Simulation summary

We ran r²SCAN on BaNpMoO6 [P312, No. 149] and found that its splitting between the top valence band and the next same-spin band is 0.00 eV. We ran r²SCAN on SbP4O12 [P2_1, No. 4] and found that its splitting between the top valence band and the next same-spin band is 1.25 eV. When PdAuTeO6 [C2/c, No. 15] is calculated with r²SCAN, the splitting between the top valence band and the next same-spin band is 0.00 eV. When CuCdZnF6 [P-31c, No. 163] is calculated with r²SCAN, the splitting between the top valence band and the next same-spin band is 0.69 eV. We ran r²SCAN+rVV10 on KFeZrSe3 [P2_1/m, No. 11] and found that its splitting between the top valence band and the next same-spin band is 0.00 eV. When thortveitite-type Mn2P2O7 [C2/m] is calculated with r²SCAN+U, the splitting between the top valence band and the next same-spin band is 0.00 eV. When K2Co2PdSe4 [Fmmm, No. 69] is calculated with r²SCAN, the splitting between the top valence band and the next same-spin band is 0.13 eV. We ran r²SCAN+rVV10 on K4CePr3S8 [R-3m, No. 166] and found that its splitting between the top valence band and the next same-spin band is 1.94 eV and its absolute energy difference between the majority- and minority-spin VBMs is 1.92 eV.